Computed values

Th5SbTe4 [I4/m], compare: mixture / RPBE against the same mixture / RPBE energy relative to the mixture of competing phases: 49 meV per atom
GaGe2Li4Ni3 [R3m], compare: mixture / RPBE against the same mixture / RPBE energy relative to the mixture of competing phases: 22 meV per atom
Cl4MnSr [I41/a], compare: mixture / RPBE against the same mixture / RPBE energy relative to the mixture of competing phases: 4 meV per atom
Cl2KLiO8 [P-3], compare: mixture / RPBE against the same mixture / RPBE energy relative to the mixture of competing phases: 189 meV per atom
Cr2O7P2 [C2/m], compare: mixture / RPBE against the same mixture / RPBE energy relative to the mixture of competing phases: 51 meV per atom
BrO4WY [P-1], compare: mixture / RPBE against the same mixture / RPBE energy relative to the mixture of competing phases: -65 meV per atom
CuSb3Zr2 [P-4m2], compare: mixture / RPBE against the same mixture / RPBE energy relative to the mixture of competing phases: 48 meV per atom